Calculated properties

- Ag$_{2}$BeGeO$_{4}$ [I-4, no. 82]: r2SCAN meta-GGA one-dimensional rms displacement of Ag atoms at 298 K 0.126 Å, one-dimensional rms displacement of Be atoms at 298 K 0.087 Å, one-dimensional rms displacement of Ge atoms at 298 K 0.076 Å, one-dimensional rms displacement of O atoms at 298 K 0.097 Å
- CaSe$_{2}$O$_{5}$ [Pbcn, no. 60]: r2SCAN meta-GGA one-dimensional rms displacement of Ca atoms at 298 K 0.105 Å, one-dimensional rms displacement of Se atoms at 298 K 0.116 Å, one-dimensional rms displacement of O atoms at 298 K 0.147 Å
- Ga$_{2}$GeO$_{4}$F$_{2}$ [Pnma, no. 62]: r2SCAN meta-GGA one-dimensional rms displacement of Ga atoms at 298 K 0.063 Å, one-dimensional rms displacement of Ge atoms at 298 K 0.056 Å, one-dimensional rms displacement of O atoms at 298 K 0.072 Å, one-dimensional rms displacement of F atoms at 298 K 0.093 Å
- KNaMnO$_{2}$ [Cccm, no. 66]: r2SCAN+U one-dimensional rms displacement of K atoms at 298 K 0.157 Å, one-dimensional rms displacement of Na atoms at 298 K 0.123 Å, one-dimensional rms displacement of Mn atoms at 298 K 0.090 Å, one-dimensional rms displacement of O atoms at 298 K 0.110 Å
- MoSeS [P-3m1, no. 164]: r2SCAN+rVV10 one-dimensional rms displacement of Mo atoms at 298 K 0.066 Å, one-dimensional rms displacement of Se atoms at 298 K 0.075 Å, one-dimensional rms displacement of S atoms at 298 K 0.076 Å
- SrLaNiRuO6 [Pc]: r2SCAN+U one-dimensional rms displacement of Sr atoms at 298 K 0.081 Å, one-dimensional rms displacement of La atoms at 298 K 0.077 Å, one-dimensional rms displacement of Ni atoms at 298 K 0.064 Å, one-dimensional rms displacement of Ru atoms at 298 K 0.056 Å, one-dimensional rms displacement of O atoms at 298 K 0.085 Å
- manganoblödite (Na$_{2}$Mn(SO$_{4}$)$_{2}$·4H$_{2}$O): r2SCAN+U one-dimensional rms displacement of Na atoms at 298 K 0.132 Å, one-dimensional rms displacement of Mn atoms at 298 K 0.109 Å, one-dimensional rms displacement of H atoms at 298 K 0.179 Å, one-dimensional rms displacement of S atoms at 298 K 0.101 Å, one-dimensional rms displacement of O atoms at 298 K 0.132 Å
- Rb$_{6}$H$_{5}$Cl [C2/m, no. 12]: r2SCAN+rVV10 one-dimensional rms displacement of Rb atoms at 298 K 0.177 Å, one-dimensional rms displacement of H atoms at 298 K 0.218 Å, one-dimensional rms displacement of Cl atoms at 298 K 0.166 Å
- SrHf$_{4}$(AsO$_{4}$)$_{6}$ [R-3, no. 148]: r2SCAN meta-GGA one-dimensional rms displacement of Sr atoms at 298 K 0.166 Å, one-dimensional rms displacement of Hf atoms at 298 K 0.074 Å, one-dimensional rms displacement of As atoms at 298 K 0.080 Å, one-dimensional rms displacement of O atoms at 298 K 0.125 Å
- Sr2TaN3 [C2/c]: r2SCAN meta-GGA one-dimensional rms displacement of Sr atoms at 298 K 0.092 Å, one-dimensional rms displacement of Ta atoms at 298 K 0.067 Å, one-dimensional rms displacement of N atoms at 298 K 0.102 Å
- Tb$_{3}$NS$_{3}$ [Pnma, no. 62]: r2SCAN meta-GGA one-dimensional rms displacement of Tb atoms at 298 K 0.081 Å, one-dimensional rms displacement of N atoms at 298 K 0.080 Å, one-dimensional rms displacement of S atoms at 298 K 0.088 Å
- (H3O)Nd(SO4)2 [P21/c]: r2SCAN+rVV10 one-dimensional rms displacement of Nd atoms at 298 K 0.082 Å, one-dimensional rms displacement of H atoms at 298 K 0.208 Å, one-dimensional rms displacement of S atoms at 298 K 0.085 Å, one-dimensional rms displacement of O atoms at 298 K 0.115 Å
- CdBr$_{2}$ [R-3m, no. 166]: r2SCAN+rVV10 one-dimensional rms displacement of Cd atoms at 298 K 0.147 Å, one-dimensional rms displacement of Br atoms at 298 K 0.138 Å
- ErAsSe [Pnma]: r2SCAN meta-GGA one-dimensional rms displacement of Er atoms at 298 K 0.076 Å, one-dimensional rms displacement of As atoms at 298 K 0.082 Å, one-dimensional rms displacement of Se atoms at 298 K 0.075 Å
- Cu$_{2}$FeSiS$_{4}$ [I-42m, no. 121]: r2SCAN meta-GGA one-dimensional rms displacement of Cu atoms at 298 K 0.117 Å, one-dimensional rms displacement of Fe atoms at 298 K 0.101 Å, one-dimensional rms displacement of Si atoms at 298 K 0.083 Å, one-dimensional rms displacement of S atoms at 298 K 0.090 Å
- stenonite (Sr$_{2}$Al(CO$_{3}$)F$_{5}$): r2SCAN meta-GGA one-dimensional rms displacement of Sr atoms at 298 K 0.089 Å, one-dimensional rms displacement of Al atoms at 298 K 0.081 Å, one-dimensional rms displacement of C atoms at 298 K 0.087 Å, one-dimensional rms displacement of O atoms at 298 K 0.105 Å, one-dimensional rms displacement of F atoms at 298 K 0.118 Å
- ZrV$_{2}$Se$_{4}$ [Cm, no. 8]: r2SCAN meta-GGA one-dimensional rms displacement of Zr atoms at 298 K 0.081 Å, one-dimensional rms displacement of V atoms at 298 K 0.086 Å, one-dimensional rms displacement of Se atoms at 298 K 0.082 Å
- ordered Mg$_{0.25}$Cd$_{0.5}$Zn$_{0.25}$Te [I-4, no. 82]: r2SCAN+rVV10 one-dimensional rms displacement of Mg atoms at 298 K 0.138 Å, one-dimensional rms displacement of Cd atoms at 298 K 0.147 Å, one-dimensional rms displacement of Zn atoms at 298 K 0.137 Å, one-dimensional rms displacement of Te atoms at 298 K 0.124 Å
- NaDySe$_{2}$ [R-3m, no. 166]: r2SCAN+rVV10 one-dimensional rms displacement of Na atoms at 298 K 0.134 Å, one-dimensional rms displacement of Dy atoms at 298 K 0.091 Å, one-dimensional rms displacement of Se atoms at 298 K 0.092 Å
- CuPtRhS$_{4}$ [Imma, no. 74]: r2SCAN meta-GGA one-dimensional rms displacement of Cu atoms at 298 K 0.098 Å, one-dimensional rms displacement of Pt atoms at 298 K 0.060 Å, one-dimensional rms displacement of Rh atoms at 298 K 0.062 Å, one-dimensional rms displacement of S atoms at 298 K 0.071 Å
- L21 Ni$_{2}$HfGa: r2SCAN meta-GGA one-dimensional rms displacement of Ni atoms at 298 K 0.112 Å, one-dimensional rms displacement of Hf atoms at 298 K 0.085 Å, one-dimensional rms displacement of Ga atoms at 298 K 0.084 Å
- CoMn2O6 [C2/m]: r2SCAN+U+rVV10 one-dimensional rms displacement of Co atoms at 298 K 0.067 Å, one-dimensional rms displacement of Mn atoms at 298 K 0.069 Å, one-dimensional rms displacement of O atoms at 298 K 0.077 Å
- Fr$_{2}$Ag$_{2}$ZrSe$_{4}$ [C222, no. 21]: r2SCAN+rVV10 one-dimensional rms displacement of Fr atoms at 298 K 0.154 Å, one-dimensional rms displacement of Ag atoms at 298 K 0.154 Å, one-dimensional rms displacement of Zr atoms at 298 K 0.101 Å, one-dimensional rms displacement of Se atoms at 298 K 0.126 Å
- Cs3BAs2 [C2/c]: r2SCAN+rVV10 one-dimensional rms displacement of Cs atoms at 298 K 0.180 Å, one-dimensional rms displacement of B atoms at 298 K 0.145 Å, one-dimensional rms displacement of As atoms at 298 K 0.170 Å